Computed values

Q: What does PBEsol give for cubic YIrH3 (Pm-3m, no. 221)?
A: The cell volume V (Z = 1) is 48.65 Å³.

Task: estimate the r2SCAN result for tetragonal Ta2Os5GeB2 (P4/mbm, no. 127).
Answer: cell volume V (20 atoms) 259.8 Å³